InRhO3 (space group R-3) / r2SCAN meta-GGA / bulk modulus 200 GPa
Sr2NiIrIn4 (space group Amm2) / r2SCAN meta-GGA / bulk modulus 56 GPa
Pd8CuSi2 (space group No. 12) / r2SCAN meta-GGA / bulk modulus 164 GPa
Ga4AlP3As2 (space group No. 160) / MACE-MPA-0 (machine-learned potential) / bulk modulus 80 GPa
SrSc2F8 (space group I-42m) / r2SCAN meta-GGA / bulk modulus 76 GPa
PdAuBi (space group No. 63) / r2SCAN meta-GGA / bulk modulus 99 GPa
Zr6AuTe2 (space group P-62m) / r2SCAN meta-GGA / bulk modulus 121 GPa
Hf3TiBi2P2 (space group P3m1) / r2SCAN meta-GGA / bulk modulus 117 GPa
Mo8Zn (space group No. 139) / PET-OMat-S (machine-learned potential) / bulk modulus 216 GPa
PbSn2GeTe4 (space group No. 8) / r2SCAN+rVV10 / bulk modulus 36 GPa
RhMo3O12 (space group No. 1) / r2SCAN+U / bulk modulus 36 GPa
Ir4Co2Ru3 (space group No. 71) / PET-OMat-S (machine-learned potential) / bulk modulus 270 GPa
KCu2NbS4 (space group No. 40) / r2SCAN meta-GGA / bulk modulus 24 GPa
Mg3ZnSn2 (space group No. 72) / r2SCAN meta-GGA / bulk modulus 48 GPa
SrAgAu2Al (space group No. 119) / r2SCAN meta-GGA / bulk modulus 76 GPa
Mg3TcH7 (space group No. 194) / r2SCAN meta-GGA / bulk modulus 66 GPa
Ir2AlGe2 (space group No. 156) / r2SCAN+rVV10 / bulk modulus 196 GPa
Sr3Sc2O6 (space group No. 167) / r2SCAN meta-GGA / bulk modulus 108 GPa
Li2Tl2SnTe4 (space group No. 42) / r2SCAN+rVV10 / bulk modulus 24 GPa
FeCo3Al2 (space group No. 123) / r2SCAN meta-GGA / bulk modulus 189 GPa
Co2Mn3 (space group No. 12) / MACE-MPA-0 (machine-learned potential) (remark: not the ground state) / bulk modulus 123 GPa
FeW3(PO4)6 (space group No. 1) / r2SCAN+U / bulk modulus 60 GPa
Pt2InBi (space group No. 187) / r2SCAN meta-GGA / bulk modulus 126 GPa
Sr10Bi4O3 (space group No. 139) / r2SCAN+rVV10 / bulk modulus 40 GPa
Sr2Cu2ZrSe5 (space group No. 12) / r2SCAN meta-GGA / bulk modulus 52 GPa
CaZr2TeO8 (space group No. 65) / r2SCAN meta-GGA / bulk modulus 182 GPa
Sn5Se4S (space group No. 12) / r2SCAN+rVV10 / bulk modulus 56 GPa
CuPdIrS4 (space group No. 74) / r2SCAN meta-GGA / bulk modulus 114 GPa
Li3TaO4 (space group P2/c) / r2SCAN meta-GGA / bulk modulus 101 GPa
UCr4C4 (space group No. 87) / r2SCAN meta-GGA / bulk modulus 188 GPa
wurtsalt ZnZrN2 (space group No. 156) / PET-MAD-S 1.6 (machine-learned potential) / bulk modulus 196 GPa
Hf4NbN5 (space group No. 87) / r2SCAN meta-GGA / bulk modulus 287 GPa